r²SCAN predicts that LaAcAl2O6 (P4/mmm) has a unit cell volume of 112.0 Å³ and a number of atoms in the cell of 10. LDA predicts that InRh2Cd (No. 225) has a unit cell volume of 249.7 Å³, a number of formula units Z of 4 and a volume per atom of 15.61 Å³. r²SCAN predicts that TaRb3O4 (No. 160) has a unit cell volume (hexagonal axes, Z = 3) of 529.4 Å³. r²SCAN gives Co2Fe3V (No. 12) a unit cell volume of 280.3 Å³, a number of formula units Z of 4 and a volume per atom of 11.68 Å³. LDA gives GaInSTe (No. 164) a unit cell volume (8 atoms) of 215.0 Å³. r²SCAN gives GaRhHf (No. 189) a unit cell volume (9 atoms) of 148.6 Å³ and a volume per atom of 16.51 Å³. GGA-PBE gives PtK2As2 (No. 65) a unit cell volume of 288.0 Å³ and a number of atoms in the cell of 10. r2SCAN+rVV10 predicts that RbI3 (No. 62) has a unit cell volume (16 atoms) of 685.4 Å³. r2SCAN+rVV10 predicts that wittichenite Cu3BiS3 has a unit cell volume (28 atoms) of 520.5 Å³. PET-OMAD-S+D3(BJ) (machine-learned potential) predicts that Al2Se2Te (No. 109) has a unit cell volume of 523.8 Å³ and a number of formula units Z of 4. vdW-DF2 gives rock-salt BiLu a unit cell volume of 263.4 Å³ and a number of atoms in the cell of 8. PET-OMat-S (machine-learned potential) predicts that TiSiC2 (No. 186) has a unit cell volume (Z = 2) of 95.18 Å³. PET-OMat-S (machine-learned potential) predicts that NiAs-type SnPt (No. 194) has a unit cell volume of 83.20 Å³ and a number of atoms in the cell of 4. GGA-PBEsol gives Al2AsSb (No. 156) a unit cell volume of 104.1 Å³ and a number of atoms in the cell of 4. HSE gives Sr4Ba2Te5S (No. 2) a unit cell volume of 454.3 Å³ and a number of atoms in the cell of 12. r²SCAN predicts that YSiI (No. 164) has a unit cell volume (6 atoms) of 171.2 Å³. revPBE+D3 gives skutterudite Ru4CeSb12 a unit cell volume of 780.0 Å³, a number of formula units Z of 2 and a volume per atom of 22.94 Å³. r²SCAN gives Co2FeV (No. 123) a unit cell volume of 45.04 Å³ and a number of formula units Z of 1. r²SCAN predicts that PtRuO4 (No. 14) has a unit cell volume (Z = 2) of 127.6 Å³. r2SCAN+rVV10 predicts that TaAl (Cmmm) has a unit cell volume (Z = 2) of 65.93 Å³. optB88-vdW predicts that Ti2SrBaO6 (No. 225) (remark: doubtful: the cells may differ in a second way, such as a distortion that only some of them made, so their differences needn't come from the stated change) has a unit cell volume (40 atoms) of 502.7 Å³ and a volume per atom of 12.57 Å³. SevenNet-0 (machine-learned potential) predicts that Bi4CaSrBa2Ag4 (No. 12) has a unit cell volume of 758.8 Å³ and a number of formula units Z of 2. HSE gives Cu2Sr (No. 191) a unit cell volume of 69.36 Å³ and a number of atoms in the cell of 3. GGA-PBEsol predicts that half-Heusler ErNiSb (F-43m) has a unit cell volume of 244.3 Å³ and a number of formula units Z of 4.